La3Ni2In3 [C2/m], (20-1) surface, ending in In over La and, on the other side, ending in La over In
functional: DFT (r2SCAN)
mean surface excess energy per unit area: 0.96 J/m²
mean direction-averaged surface stress (tensile positive): 0.9 N/m

BaSb$_2$Xe$_5$F$_{22}$(010) surface [Fmmm], F-terminated, with 4 F beneath and, on the other side, terminated by 2 F, with 2 F beneath
functional: DFT (r2SCAN)
mean surface excess energy per unit area: 0.16 J/m²
offset of occupied surface levels above the VB edge: 0.81 eV
mean direction-averaged surface stress (tensile positive): 0.1 N/m

Cu$_2$ZnSnTe$_3$Se(010) surface [Cm], CuTe-terminated, with CuTe beneath and, on the other side, ZnSnTeSe-terminated, with CuTe beneath
functional: r2SCAN+rVV10
mean surface excess energy per unit area: 0.51 J/m²
mean direction-averaged surface stress (tensile positive): 0.8 N/m

gamma-Ge3N4 [Fd-3m], (100) surface, ending in half a plane of Ge over Ge2N4
functional: DFT (r2SCAN)
mean surface excess energy per unit area: 2.00 J/m²
offset of occupied surface levels above the VB edge: 0.33 eV
depth of empty surface states below the conduction band minimum: 2.20 eV
mean direction-averaged surface stress (tensile positive): 0.8 N/m